Calculated properties

r2SCAN+rVV10 shifted to the HSE06 gap run on Ga4SnTe7 (Pmn21) finished: refractive index extrapolated to infinite wavelength = 3.05, high-frequency dielectric constant = 9.32, n at 589 nm = 3.87, birefringence Δn at long wavelengths = 0.057, double refraction for 589 nm light = 0.314, direct-transition absorption onset at α = 1 × 10⁴ cm⁻¹ = 1.80 eV
r2SCAN shifted to the HSE06 gap run on ordered Cs₁.₅Rb₀.₅CdGe (No. 6) finished: refractive index extrapolated to infinite wavelength = 3.13, high-frequency dielectric constant = 9.79, n at 589 nm = 3.41, birefringence Δn at long wavelengths = 0.572, double refraction for 589 nm light = 0.953, direct-transition absorption onset at α = 1 × 10⁴ cm⁻¹ = 0.72 eV